First-principles data

## CoPd5 (Cmmm)
v2-sregTM results
magnetic moment: 3.67 μB per formula unit

## LiCePa2Se4 (P2/m)
DFT (r2SCAN) results
magnetic moment: 2.77 μB per formula unit